Computed values

We ran r2SCAN+rVV10 on hafnium pentatelluride (HfTe5) [Cm] and found that its m* of holes at 2° from the a-axis is 0.16 mₑ, its m_h* (∥ b) is 0.40 mₑ and its effective mass of holes at 2° to the ab-plane normal is 4.1 mₑ.
When Sc2AlN3 [C2/m] (+2.25% shear strain between [010] and [100]) is calculated with LDA, the calculated direct gap E_g,dir is 1.225 eV.
We ran r²SCAN on YNi2RuGa4 [R-3m] and found that its 450 nm reflectance is 46 %, its 550 nm reflectance is 48 %, its 633 nm reflectance is 53 % and its 650 nm reflectance is 54 %.
When LaCu2Sn2 [C2/m] is calculated with r²SCAN, the ratio of absorption cross-section to particle volume for a small sphere suspended in water at wavelengths of 400 to 700 nm is 15 μm²/μm³ and the ratio of absorption cross-section to particle volume for a small sphere suspended in water at wavelengths of 700 to 1350 nm is 5.8 μm²/μm³.
When C3H3N5O4 [P2_1/c] is calculated with HSE06, the calculated smallest direct band-gap energy E_g,dir is 4.41 eV and the calculated band-gap energy (incl. SOC) is 4.33 eV.
When LaCo2In5 [Immm] is calculated with r²SCAN, the d(log moment)/d(log volume) is 1.75 and the modulus of hydrostatic compression is 68.2 GPa.
We ran PBEsol on Sn on the As site (site 1 of 5) in In7AlAs5Sb3 [Pm] (1-in-10 replacement) (remark: doubtful) and found that its net spin magnetic moment per cell is 0.255 μB and its largest on-site spin moment is 0.046 μB.
We ran HSE06 on Be37Si5P26 [C222] and found that its calculated smallest direct band-gap energy E_g,dir is 1.30 eV.
We ran r²SCAN on AuInGa2O6 [P2/m] and found that its cell volume per atom is 11.2 Å³ per atom.
When Gd24YGa7O48 [Cm] is calculated with r²SCAN, the bulk modulus K is 142 GPa.
When F on O's site in LiZn(CO3)(OH) [Pmn21] (site 2a at 0 0.53 0.94) is calculated with r2SCAN with HSE06 band edges, the (+1/-1) defect level above the top of the valence band is 3.82 eV and the (+1/-1) defect level below the bottom of the conduction band is 2.11 eV.
We ran r²SCAN on La5Sn2O12(100) surface [C2/m] (LaSn2O4 termination above 2 O) and found that its workfunction is 2.93 eV.